r²SCAN predicts that Y7CoIrTe2 [Cm] has a conventional cell volume (22 atoms) of 587.8 Å³ and a volume per atom of 26.72 Å³.

r²SCAN gives Ti2Mn2Ir2GaSi [P-4m2] a conventional cell volume of 105.5 Å³ and a number of formula units Z of 1.

EAM (force field) gives B2 CoAl [Pm-3m] a conventional cell volume of 26.15 Å³ and a number of formula units Z of 1.

r²SCAN+rVV10 predicts that Co3Si [P63/mmc] has a conventional cell volume (8 atoms) of 80.44 Å³.